{"formula": "monoclinic ScSbO4", "sg": "P2/c", "xc": "r²SCAN", "density [g/cm³]": 5.48, "energy above competing phases [meV/atom]": -87, "cohesive energy [eV/atom]": 5.55}
{"formula": "URu2Si2", "sg": "I4/mmm", "xc": "GGA-PBE", "largest atomic moment [μB]": 1.82, "magnetisation [T]": 0.00, "size of the spin polarisation at Fermi level [%]": 0.0, "lead of parallel spins over the best other order [meV per magnetic atom]": -16, "measured": "ordered moment 0.03 μB (CeCu2Si2 type, for U)"}
{"formula": "orthorhombic KAg2SbSe4", "sg": "I222", "xc": "GGA-PBE", "net magnetic moment [μB per atom]": 0.00}
{"formula": "tetragonal CuAl4", "sg": "I4/mmm", "xc": "PBE+rVV10L", "density of states within about 0.2 eV of the Fermi level [states/eV per atom]": 0.347}